DFT results

Q: What does r²SCAN give for HfNi2Si2 (space group I4/mmm, No. 139) ([100] axis strained by +1.5%, remaining dimensions unchanged)?
A: The density of states within about 0.2 eV of the Fermi level is 0.481 states/eV per atom, the energy relative to the unstrained cell is 2.371 meV/atom and the uniaxial stress, positive in tension is 4.015 GPa.

Task: estimate the HSE result for TaW5 (space group P-3m1, No. 164).
Answer: density of states within about 0.2 eV of the Fermi level 0.248 states/eV per atom

Q: What does r2SCAN+SOC give for YZnSn2 (space group P4/nmm, No. 129) (ε_biax = -0.5% in the (001) plane)?
A: The density of states within about 0.2 eV of the Fermi level is 0.369 states/eV per atom, the energy relative to the unstrained cell is 0.442 meV/atom and the mean in-plane stress, positive in tension is -0.634 GPa.

Q: What does HSE give for Pd2NiGe4(11-20) surface (space group R-3m, No. 166) (film 3.9 angstroms in thickness)?
A: The density of states within about 0.2 eV of the Fermi level is 0.303 states/eV per atom.

Task: estimate the LDA result for HgCu3S3Te (space group P3m1, No. 156).
Answer: density of states within about 0.2 eV of the Fermi level 0.576 states/eV per atom

Q: What does GGA-PBEsol give for HfCuSi2(100) surface (space group P4/nmm, No. 129) (film 3.7 angstroms in thickness)?
A: The density of states within about 0.2 eV of the Fermi level is 0.352 states/eV per atom.

Task: estimate the GGA-PBEsol result for TiZn6(0001) surface (space group R-3m, No. 166) (film 6.9 angstroms in thickness).
Answer: density of states within about 0.2 eV of the Fermi level 0.596 states/eV per atom

Q: What does r²SCAN give for Ba2SnBi2 (space group Ibam, No. 72)?
A: The density of states within about 0.2 eV of the Fermi level is 0.333 states/eV per atom.

Task: estimate the rMS-RPBEl result for TaRuIrAl (space group Pmmm, No. 47).
Answer: density of states within about 0.2 eV of the Fermi level 0.464 states/eV per atom and mean Fermi velocity 4.963 10⁵ m/s

Q: What does r²SCAN give for V3Sb (space group Pm-3n) (on the lattice of Nb3Sb)?
A: The density of states within about 0.2 eV of the Fermi level is 0.646 states/eV per atom.

Q: What does HSE give for A15 trichromium silicide (biaxially strained by -3% in the (111) plane, cell otherwise fixed)?
A: The density of states within about 0.2 eV of the Fermi level is 0.464 states/eV per atom, the energy relative to the unstrained cell is 44.97 meV/atom and the mean in-plane stress, positive in tension is -23.53 GPa.

Q: What does LDA give for zirconium ditelluride (space group P6_3mc, No. 186)?
A: The density of states within about 0.2 eV of the Fermi level is 0.373 states/eV per atom.